First-principles data

Crystal; Symmetry; System; Functional; Remark; Adsorption energy of N by r2SCAN [eV]
Mg2Zn; Fddd; slab: large; DFT (r2SCAN); −0.90 eV and −0.89 eV on other faces; -0.68